LaPtGa6 (P4/mmm) was studied in DFT (r2SCAN), where its electron phonon coupling lambda equals 0.44, its three lowest branches share of lambda equals 25 %, its superconducting temperature equals 0.42 K, its superconducting temperature anisotropic equals 0.46 K, its superconducting temperature by McMillan's formula equals 0.51 K and its superconducting temperature by Allen and Dynes formula equals 0.52 K.

Within PBEsol+DMFT at 600 K with a fixed double counting, paramagnetic, NbTiAs (Pnma, #62) is found to have a paramagnet's gap by DMFT of 0.0 eV, a mass enhancement by DMFT of 1.20, an electronic heat capacity coefficient γ by DMFT, per formula unit of 5.1 mJ/(mol K²), a largest instantaneous local moment along one axis by DMFT of 1.71 μB and a paramagnet's largest lasting local moment along one axis by DMFT of 0.10 μB.

Within r²SCAN+rVV10, AlPSe (P21/m, #11) is found to have an energy above hull of 139 meV/atom, a cohesive energy of 3.91 eV/atom and a density of 3.03 g/cm³.

Within DFT (r2SCAN), CrPd9Sn2 (P4/mmm) is found to have a states at Fermi level with spin-orbit coupling of 0.69 per eV per atom.